formula  space group  system  functional  remark  result
cubic TiZrBa₂O₆  Fm3̄m  indium-for-titanium substitution, site fraction 1/4  DD-r2SCANH  -  calculated HOMO-LUMO energy gap ΔEHL 0.000 eV; largest single-site spin moment (m_max) 0.100 μ_B
tetragonal ZrSe₂ (zirconium diselenide)  P4/nmm  -  N12  -  calculated HOMO-LUMO energy gap ΔEHL 0.000 eV
tetragonal TaCs₂SI₅  I4mm  bromine-for-sulfur substitution, site fraction 1/4  DD-RSH-CAM  -  calculated HOMO-LUMO energy gap ΔEHL 2.029 eV; M_tot per cell 1 μ_B; largest single-site spin moment (m_max) 0.763 μ_B
trigonal K₂Rb₃CsAs₂  P3m1  tin-for-arsenic substitution (next to 1 Cs, 3 K and 7 Rb), site fraction 1/8  DFT (LDA)  -  calculated HOMO-LUMO energy gap ΔEHL 0.000 eV
monoclinic V₃Ba₂O₉  P2₁  -  LC-ωPBE  -  calculated HOMO-LUMO energy gap ΔEHL 8.709 eV; largest single-site spin moment (m_max) 0.788 μ_B
fluorite calcium fluoride  -  niobium-for-calcium substitution, Nb doping level: 7.69%  DFT-HSE06  doubtful: the cell's symmetry or starting geometry may have kept it from a lower structure  calculated HOMO-LUMO energy gap ΔEHL 1.644 eV
tetragonal FeK₃O₂  P4₁2₁2  nitrogen-for-oxygen substitution, site fraction 1/8  DFT-HSE06  -  calculated HOMO-LUMO energy gap ΔEHL 1.528 eV; M_tot per cell 11 μ_B; largest single-site spin moment (m_max) 2.941 μ_B
rhombohedral CoNaCs₂F₆  R3̄m  magnesium-for-sodium substitution, site fraction 1/4  DFT-r2SCAN  -  calculated HOMO-LUMO energy gap ΔEHL 0.000 eV
triclinic Ga₇P₃As₂Sb₂  P1  neutral antimony vacancy (site 2 of 2), 28 atoms per supercell  DFT (LDA)  -  calculated HOMO-LUMO energy gap ΔEHL 0.000 eV
Ga3PAsSb  P1  neutral Cu interstitial, 24-atom cell  DFT-PBEsol  -  calculated HOMO-LUMO energy gap ΔEHL 0.000 eV
CoTeS  -  Se substituting for S in a sheet, 1 in 12  DFT-HSE06  -  calculated HOMO-LUMO energy gap ΔEHL 0.000 eV
InGa4BAs6  P-4m2  Pb substituting for In, 1 in 4  DFT-r2SCAN  -  calculated HOMO-LUMO energy gap ΔEHL 0.000 eV